Computed values

| formula | symmetry | case | theory | (1+/1−) thermodynamic transition level above the valence band edge [eV] | (1+/1−) thermodynamic transition level below the conduction band edge [eV] |
|---|---|---|---|---|---|
| orthorhombic Sr(OH)2 | Pnma, No. 62 | O-site F | HSE06 | 4.21 | 1.71 |